Simulation summary

When the silver ruthenium oxide Ag8Ru8O27 in C222, No. 21 is calculated with DFT (r2SCAN), the total magnetic moment per formula unit is 0.00 μB.
When the cesium palladium phosphide CsPd2P2 in Cmcm, No. 63 is calculated with r²SCAN+rVV10, the total magnetic moment per formula unit is 0.00 μB.
We ran DFT (r2SCAN) on hexagonal gadolinium oxide and found that its total magnetic moment per formula unit is 0.00 μB.
When the strontium ruthenium iridium oxide SrRuIrO6 in P312, No. 149 is calculated with DFT (r2SCAN) (remark: doubtful; other calculations of this phase find no net moment), the total magnetic moment per formula unit is 1.00 μB.
When Mn2FeGe3 in Cmmm is calculated with DFT (r2SCAN), the total magnetic moment per formula unit is 6.00 μB.
When RhPt5Ge2 in P21/m is calculated with DFT (r2SCAN), the total magnetic moment per formula unit is 0.00 μB.
When the calcium gold zirconium oxide CaAu2Zr3O8 in P-3m1, No. 164 is calculated with DFT (r2SCAN), the total magnetic moment per formula unit is 0.00 μB.
We ran DFT (r2SCAN) on Fe6GaTl intermetallic in P4/mmm, No. 123 (remark: another spin order may be lower) and found that its total magnetic moment per formula unit is 15.38 μB.
We ran DFT (LDA) on the manganese nickel zinc germanide Mn2Ni4ZnGe in C2/m, No. 12 (remark: another spin order may be lower) and found that its total magnetic moment per formula unit is 8.13 μB.
When Pu2Rh3Si in R-3m is calculated with DFT (r2SCAN), the total magnetic moment per formula unit is 0.00 μB.
When the chromium cobalt phosphide CrCo5P in P4/mmm, No. 123 is calculated with DFT (r2SCAN), the total magnetic moment per formula unit is 1.86 μB.
When MnGa intermetallic in P213, No. 198 is calculated with PBEsol+SOC (remark: another spin order may be lower), the total magnetic moment per formula unit is 2.82 μB.
When Na5WO4N in Cmc21, No. 36 is calculated with r²SCAN+rVV10, the total magnetic moment per formula unit is 0.00 μB.
We ran hybrid DFT (HSE06) on Sr2AlSbO6 in R3, No. 146 and found that its total magnetic moment per formula unit is 0.00 μB.
When the lanthanum nickel titanium oxide La2NiTiO6 in R-3, No. 148 is calculated with r²SCAN+U, the total magnetic moment per formula unit is 0.00 μB.
When Li3Y3GaAl2 intermetallic in P-62m, No. 189 is calculated with DFT-PBE, the total magnetic moment per formula unit is 0.00 μB.
When Co3Pt2Cu3Al8 intermetallic in Pmm2, No. 25 is calculated with SCAN (remark: another spin order may be lower), the total magnetic moment per formula unit is 2.29 μB.
We ran DFT (r2SCAN) on the cadmium manganese antimonide CdMnSb2 in P4/nmm, No. 129 and found that its total magnetic moment per formula unit is 0.00 μB.
We ran r²SCAN+rVV10 on gallium(I) sulfide in P-3m1, No. 164 and found that its total magnetic moment per formula unit is 0.00 μB.
When the strontium copper carbide SrCuC in P1, No. 1 is calculated with DFT (r2SCAN), the total magnetic moment per formula unit is 0.00 μB.
When ThScB4 in P6/mmm is calculated with DFT-PBEsol, the total magnetic moment per formula unit is 0.00 μB.
When ReGe2 in C2/m is calculated with DFT (r2SCAN), the total magnetic moment per formula unit is 0.00 μB.
We ran r²SCAN+rVV10 on the rubidium nickel oxide RbNi4O8 in C2/m, No. 12 (remark: the magnetic order is undecided) and found that its total magnetic moment per formula unit is 0.87 μB.
When Zr20Sb12N3Te in P-31m, No. 162 is calculated with DFT (r2SCAN), the total magnetic moment per formula unit is 0.00 μB.
We ran DFT (r2SCAN) on MnCo3Ge2 in P-3m1 and found that its total magnetic moment per formula unit is 6.23 μB.
When the potassium silver selenide KAgSe in P4/nmm, No. 129 is calculated with rev-vdW-DF2, the total magnetic moment per formula unit is 0.00 μB.
We ran hybrid DFT (HSE06) on Bi2(SeO3)2(SeO4) in C2/c, No. 15 and found that its total magnetic moment per formula unit is 0.00 μB.
We ran DFT (r2SCAN) on GaTaO3 in C2/m and found that its total magnetic moment per formula unit is 0.00 μB.
When the bismuth manganese oxide Bi2MnO6 in P312, No. 149 is calculated with DFT (r2SCAN), the total magnetic moment per formula unit is 0.00 μB.
We ran r²SCAN+rVV10 on the lithium vanadium nickel oxide Li3VNi3O8 in R-3m, No. 166 (remark: another spin order may be lower) and found that its total magnetic moment per formula unit is 4.00 μB.
We ran DFT (r2SCAN) on Hf9Pd8Sn7 in F-43m and found that its total magnetic moment per formula unit is 0.00 μB.
When rock-salt cerium phosphide is calculated with PBE+D3, the total magnetic moment per formula unit is 0.47 μB.